{"formula": "Mg2Y3Tl", "sg": "P-3m1", "xc": "DFT (LDA)", "volume of the unit cell (Z = 1) [Å³]": 150.5}
{"formula": "MgMnCu4Si2S8", "sg": "Pm", "xc": "DFT-HSE06", "unit cell volume [Å³]": 302.9, "number of formula units Z": 1, "volume per atom [Å³]": 18.93}
{"formula": "Al3Ga2Zn2", "sg": "C2/m, monoclinic", "xc": "DFT-r2SCAN", "unit cell volume [Å³]": 222.7, "number of formula units Z": 2}
{"formula": "HgZn4SeTe4", "sg": "R3m", "xc": "DFT-HSE06", "cell volume (hexagonal axes) [Å³]": 870.9, "number of atoms in the cell": 30, "volume per atom [Å³]": 29.03}
{"formula": "B1 CZr", "xc": "DFT-PBE", "volume of the conventional unit cell [Å³]": 104.3, "number of atoms in the cell": 8}
{"formula": "MgZn3S2Se2", "sg": "P3m1", "xc": "PBE+D3(BJ)", "cell volume [Å³]": 174.0, "number of formula units Z": 1, "volume per atom [Å³]": 21.75}
{"formula": "GeSiO4", "sg": "Cmmm", "xc": "PET-OMat-S (machine-learned potential)", "unit cell volume [Å³]": 106.4, "number of formula units Z": 2}
{"formula": "Ba2OS", "sg": "R-3m", "xc": "r2SCAN+rVV10", "cell volume V (hexagonal axes, 12 atoms) [Å³]": 314.3}
{"formula": "CNSi2Ti4", "sg": "P-3m1, trigonal", "xc": "r2SCAN-L", "volume of the conventional unit cell (Z = 1) [Å³]": 100.8, "volume per atom [Å³]": 12.59}
{"formula": "Ga5Mg", "sg": "P-62m, hexagonal", "xc": "AM05", "unit-cell volume (Z = 1) [Å³]": 107.9}
{"formula": "Sr2Pt6Si", "sg": "C2/m", "xc": "MACE-MPA-0 (machine-learned potential)", "unit cell volume [Å³]": 342.8, "number of formula units Z": 2}
{"formula": "Al2GaY", "sg": "P4/mmm, tetragonal", "xc": "DFT-PBEsol", "unit cell volume (4 atoms) [Å³]": 74.61}